DFT results

When In6P3SbAs2 (space group C2/m) is calculated with HSE06, the cell volume V is 541.9 Å³, the number of formula units Z is 2 and the volume per atom is 22.58 Å³. We ran PBE on hexagonal molybdenum antimonide (MoSb) (space group P-6m2) and found that its cell volume V (2 atoms) is 40.00 Å³ and its volume per atom is 20.00 Å³. When monoclinic Cu11Al9 intermetallic (space group P2/m) is calculated with r²SCAN, the cell volume V is 270.4 Å³ and the number of atoms in the cell is 20. When tetragonal barium palladium phosphide (BaPd2P4) (space group I4/mmm) is calculated with rVV10, the cell volume V is 290.3 Å³ and the number of formula units Z is 2. We ran r²SCAN on orthorhombic Ba4Hg3Ga intermetallic (space group Pmm2) and found that its cell volume V (8 atoms) is 298.2 Å³. We ran r²SCAN on Cu3SeCl2 (space group Imm2) and found that its cell volume V (12 atoms) is 238.0 Å³ and its volume per atom is 19.83 Å³. When tetragonal Ag3CuNi2Sn2 intermetallic (space group P-4m2) is calculated with BLYP (remark: doubtful: it relaxed to a cell whose proportions differ from the given one's by over 8%), the cell volume V is 140.1 Å³, the number of atoms in the cell is 8 and the volume per atom is 17.51 Å³. When rhombohedral titanium gallium carbide (Ti2GaC) (space group R3m) is calculated with SOGGA11, the cell volume V (hexagonal axes, Z = 3) is 171.5 Å³. We ran mBEEF on monoclinic CsTaCl6 (cesium hexachlorotantalate) (space group C2/m) and found that its cell volume V (Z = 2) is 547.6 Å³. When GaSb (gallium antimonide) is calculated with revTPSS, the cell volume V (Z = 4) is 229.7 Å³. When titanite-type CaSi2O5 (space group C2/c) is calculated with r2SCAN+D3(BJ)-ATM, the cell volume V (32 atoms) is 319.0 Å³. When orthorhombic Al3PAsSb (space group C2221) is calculated with AM05, the cell volume V (Z = 4) is 576.3 Å³.